Calculated properties

CdPb4Te5 (R-3m, rhombohedral); GFN1-xTB (tight binding); lowest optical phonon at the zone centre (negative if imaginary): 44.90 cm⁻¹
CGe3Si2 (P3m1, trigonal); PBEsol; lowest optical phonon at the zone centre (negative if imaginary): 68.63 cm⁻¹
CoMnSe4Zn2 (P-42m, tetragonal); r2SCAN; lowest optical phonon at the zone centre (negative if imaginary): 64.93 cm⁻¹
ilmenite CoO3Ti; PET-OMat-S (machine-learned potential); lowest optical phonon at the zone centre (negative if imaginary): 157.3 cm⁻¹
F6MoNaTl2 (Fm-3m, cubic), (111) biaxial strain, ε = +2%; PBEsol; lowest optical phonon at the zone centre (negative if imaginary): -46.99 cm⁻¹
Al2Br8CdZn (P1, triclinic); SevenNet-l3i5+D3(BJ) (machine-learned potential); lowest optical phonon at the zone centre (negative if imaginary): 28.36 cm⁻¹
C4V3Zr (Pmm2, orthorhombic), cell parameters taken from TiV3C4; HSE06; lowest optical phonon at the zone centre (negative if imaginary): 114.6 cm⁻¹
F6KSb (R-3, rhombohedral), cell parameters taken from KUF6; SevenNet-l3i5 (machine-learned potential); lowest optical phonon at the zone centre (negative if imaginary): 34.52 cm⁻¹
BaCa2OSb2Sr (I4mm, tetragonal), (001) biaxial strain, ε = -3.6%; SevenNet-0 (machine-learned potential); lowest optical phonon at the zone centre (negative if imaginary): 48.65 cm⁻¹
S7SeW2Zr2 (P3m1, trigonal); rVV10; lowest optical phonon at the zone centre (negative if imaginary): 12.52 cm⁻¹
As2Ga7P3Sb2 (R3m, rhombohedral); PET-OMat-S (machine-learned potential); lowest optical phonon at the zone centre (negative if imaginary): 31.48 cm⁻¹
GaScSe3TeZn (P1, triclinic), cell parameters taken from ZnAlGaSe3Te; PBEsol; lowest optical phonon at the zone centre (negative if imaginary): 51.44 cm⁻¹; mean electronic relative permittivity: 8.607; long-wavelength refractive index (mean over directions): 2.934
SnPtS2Te2 (P2/m), -3.6% uniaxial strain along [100], other dimensions held; HSE06+D3(BJ); lowest optical phonon at the zone centre (negative if imaginary): 85.85 cm⁻¹
Al3GaN3P (Cm, monoclinic); r2SCAN; lowest optical phonon at the zone centre (negative if imaginary): 148.3 cm⁻¹
Al5Ir (Pmmm, orthorhombic), (010) biaxial strain, ε = +2.4%; HISS; lowest optical phonon at the zone centre (negative if imaginary): 110.9 cm⁻¹
BLi2S4Sc (I-4, tetragonal), cell parameters taken from Li2AlBS4; HSE06; lowest optical phonon at the zone centre (negative if imaginary): 108.4 cm⁻¹